Task: estimate the r2SCAN meta-GGA result for AsNb₂Pd₈ in Immm, No. 71.
Answer: ε1 at 633 nm 14 and optical dielectric constant (imaginary part, 633 nm) 33

Task: estimate the HSE06 hybrid DFT result for Nd on Zr's site in 1T-ZrS2 in P-3m1 (remark: 4f levels left out).
Answer: charge-state transition level (+3/-1) referenced to the VBM 0.52 eV and charge-state transition level (+3/-1) under the CBM 1.16 eV